Calculated properties

formula	experimental value	method	remark	result
KTa$_{0.25}$Nb$_{0.75}$O$_{3}$/LaScO$_{3}$ heterojunction, coherently strained to (001)-oriented YScO$_{3}$	-	a dielectric-dependent hybrid+SOC	-	valence band offset E$_{v}$(KTa$_{0.25}$Nb$_{0.75}$O$_{3}$) − E$_{v}$(LaScO$_{3}$) -0.061 eV; calculated band gap of KTa$_{0.25}$Nb$_{0.75}$O$_{3}$ 3.081 eV; calculated band gap of LaScO$_{3}$ 6.212 eV
AlN/GaN heterojunction, coherently strained to (0001)-oriented Al$_{0.6875}$Ga$_{0.3125}$N	the interface of AlN with GaN: valence band offset 0.6 eV (GaN's edge is the higher, heterojunction listed as GaN/AlN, on SiC or Al2O3, XPS)	HSE06+SOC	this method failed a lab check: barrier for holes	valence band offset E$_{v}$(AlN) − E$_{v}$(GaN) -0.771 eV
KTaO$_{3}$/Ca$_{0.5}$Pb$_{0.5}$SnO$_{3}$ heterojunction, coherently strained to (001)-oriented KTaO$_{3}$	-	a dielectric-dependent hybrid+SOC	-	valence band offset E$_{v}$(KTaO$_{3}$) − E$_{v}$(Ca$_{0.5}$Pb$_{0.5}$SnO$_{3}$) -0.776 eV; calculated band gap of KTaO$_{3}$ 3.775 eV; calculated band gap of Ca$_{0.5}$Pb$_{0.5}$SnO$_{3}$ 3.385 eV
AlAs/In$_{0.4375}$Al$_{0.5625}$P heterojunction, coherently strained to (110)-oriented GaAs	-	HSE06+SOC	-	valence band offset E$_{v}$(AlAs) − E$_{v}$(In$_{0.4375}$Al$_{0.5625}$P) 0.265 eV; calculated band gap of AlAs 1.969 eV; calculated band gap of In$_{0.4375}$Al$_{0.5625}$P 2.196 eV
CdS0.875Se0.125/InP on InP(110)	-	HSE06+SOC	-	valence band offset E$_{v}$(CdS$_{0.875}$Se$_{0.125}$) − E$_{v}$(InP) -0.798 eV; calculated band gap of CdS$_{0.875}$Se$_{0.125}$ 1.971 eV; calculated band gap of InP 1.384 eV
KTa$_{0.5}$Nb$_{0.5}$O$_{3}$/KNbO$_{3}$ heterojunction, coherently strained to (001)-oriented SrTiO$_{3}$	-	a dielectric-dependent hybrid+SOC	-	valence band offset E$_{v}$(KTa$_{0.5}$Nb$_{0.5}$O$_{3}$) − E$_{v}$(KNbO$_{3}$) -0.0914 eV; calculated band gap of KTa$_{0.5}$Nb$_{0.5}$O$_{3}$ 3.38 eV; calculated band gap of KNbO$_{3}$ 2.98 eV
YInO3/LaGa0.75Sc0.25O3 on YInO3(001)	-	a dielectric-dependent hybrid+SOC	-	valence band offset E$_{v}$(YInO$_{3}$) − E$_{v}$(LaGa$_{0.75}$Sc$_{0.25}$O$_{3}$) 0.136 eV; calculated band gap of YInO$_{3}$ 4.797 eV; calculated band gap of LaGa$_{0.75}$Sc$_{0.25}$O$_{3}$ 6.259 eV
In$_{0.25}$Al$_{0.0625}$Ga$_{0.6875}$N/GaN heterojunction, coherently strained to (10−10)-oriented GaN	-	HSE06+SOC	this method failed a lab check: barrier for holes	valence band offset E$_{v}$(In$_{0.25}$Al$_{0.0625}$Ga$_{0.6875}$N) − E$_{v}$(GaN) 0.241 eV
β-Ga2O3/β-Al0.75Ga1.25O3 on β-Al0.75In0.25GaO3(001)	-	a dielectric-dependent hybrid+SOC	this method failed a lab check: barrier for holes	valence band offset E$_{v}$(β-Ga$_{2}$O$_{3}$) − E$_{v}$(β-Al$_{0.75}$Ga$_{1.25}$O$_{3}$) 0.040 eV
In$_{0.5625}$Ga$_{0.4375}$P/GaP$_{0.625}$Sb$_{0.375}$ heterojunction, coherently strained to (001)-oriented In$_{0.0625}$Al$_{0.9375}$P	-	HSE06+SOC	-	valence band offset E$_{v}$(In$_{0.5625}$Ga$_{0.4375}$P) − E$_{v}$(GaP$_{0.625}$Sb$_{0.375}$) -0.862 eV; calculated band gap of In$_{0.5625}$Ga$_{0.4375}$P 1.890 eV; calculated band gap of GaP$_{0.625}$Sb$_{0.375}$ 0.996 eV
K$_{0.5}$Na$_{0.5}$TaO$_{3}$/La$_{0.5}$Y$_{0.5}$ScO$_{3}$ heterojunction, coherently strained to (001)-oriented SrTiO$_{3}$	-	a dielectric-dependent hybrid+SOC	-	valence band offset E$_{v}$(K$_{0.5}$Na$_{0.5}$TaO$_{3}$) − E$_{v}$(La$_{0.5}$Y$_{0.5}$ScO$_{3}$) -0.219 eV; calculated band gap of K$_{0.5}$Na$_{0.5}$TaO$_{3}$ 4.009 eV; calculated band gap of La$_{0.5}$Y$_{0.5}$ScO$_{3}$ 6.366 eV
PbTiO3/K0.5Ag0.5NbO3 on SrTiO3(001)	-	a dielectric-dependent hybrid+SOC	-	valence band offset E$_{v}$(PbTiO$_{3}$) − E$_{v}$(K$_{0.5}$Ag$_{0.5}$NbO$_{3}$) 0.665 eV; calculated band gap of PbTiO$_{3}$ 2.410 eV; calculated band gap of K$_{0.5}$Ag$_{0.5}$NbO$_{3}$ 2.588 eV